r²SCAN+rVV10 gives Cs2CeU2Se6 (C2/m) a mean Bader atomic volume of cesium of 39.3 Å^3, a mean Bader atomic volume of cerium of 21.6 Å^3, a mean Bader atomic volume of uranium of 21.9 Å^3 and a mean Bader atomic volume of selenium of 39.1 Å^3. HSE06 gives BiFeSbO₆ (P312) a calculated Eg of 0.00 eV. r²SCAN+rVV10 predicts that CaAl₂Se₄ (P4/nbm) has an ab-plane effective electron mass of 0.63 mₑ and an electron effective mass along the c axis of 0.25 mₑ. r²SCAN+rVV10 predicts that PtAsTe₄ (C2/m) has an elastic modulus c11 of 84.6 GPa, an elastic modulus c12 of 26.9 GPa, an elastic modulus c13 of 43.3 GPa, an elastic modulus c22 of 122 GPa, an elastic modulus c23 of 59.7 GPa and an elastic modulus c33 of 65.7 GPa. r2SCAN predicts that α-NaTiO(PO₄) has an energy separation between the two highest valence bands of 0.00 eV. r²SCAN+rVV10 predicts that amorphous TaAlNbOx (Ta:Al:Nb = 53:31:16) (remark: a learned potential made the glass) has a volumetric mass density of 6.008 g cm⁻³, a modulus of elasticity of 91.995 GPa, a mean cationic coordination number ⟨CN⟩ of 5.258, a mean bond distance of 1.921 Å and a formation energy of -3.024 eV/atom. r2SCAN gives LaAgZnGa₂ (I4̄m2) a D(EF) of 0.35 per eV per atom. r²SCAN+SOC predicts that hole carriers in Mg₃TiO₂(BO₃)₂ (Pmc2₁) (remark: The holes are so heavy that they may hop rather than move in bands, which the calculation assumes) has a maximum PF/τ at 300 K of 11 ×10¹⁰ W/(m K² s), a maximum PF/τ at 600 K of 11 ×10¹⁰ W/(m K² s) and a maximum PF/τ at 900 K of 10 ×10¹⁰ W/(m K² s). r²SCAN+rVV10 with HSE06 band edges gives B2 TiTc(100)/cubic Mg₃NF₃(100) (remark: this method failed a lab check: a barrier's change between two metals on one substrate) a φBn of 1.90 eV and a φBp of 3.58 eV. r²SCAN+rVV10 gives alpha-V₂O₅ (Pmmn) (for T = 300 K) a 50% thermal conductivity accumulation frequency of 91 cm^-1 and a 90% thermal conductivity accumulation frequency of 361 cm^-1. HSE06 predicts that ZnAl₂GeN₄ (I4̄2m) has a maximum directional lattice thermal conductivity κ_lat at T = 300 K (BTE with HSE06 force constants) of 83.46 W/mK. optPBE-vdW predicts that ZrSnPtSe₆ (Cm) has a volume per atom of 25.6 Å^3/atom. r2SCAN gives Li₃AmP₂ (P3̄m1) an ε′(633 nm) of 5.2 and an ε″(633 nm) of 4.9. PBEsol predicts that Cd₂Zn₃O₅ (Cm) (+2.4% [100] uniaxial strain, lateral dimensions fixed) has a min. optical phonon freq. at Γ (imag. as negative) of 58.94 cm^-1. r2SCAN gives Sc₂NiAu (Fm3̄m) an ε2^inter(0.5 eV) of 15, an ε2^inter(0.75 eV) of 8.0, an ε2^inter(1 eV) of 5.9, an ε2^inter(1.25 eV) of 4.0, an ε2^inter(1.5 eV) of 4.5 and an ε2^inter(2 eV) of 8.2. r2SCAN predicts that Ag6AuSb (P-1) has a per-atom electron population of the occupied Ag(4d) states of 9.9, a normalized first moment of the occupied Ag 4d projected density of states about EF of -4.77 eV, a per-atom electron population of the occupied Au(5d) states of 9.8, a normalized first moment of the occupied Au 5d projected density of states about EF of -3.95 eV, a per-atom electron population of the occupied Sb(5s) states of 1.8 and a normalized first moment of the occupied Sb 5s projected density of states about EF of -9.41 eV.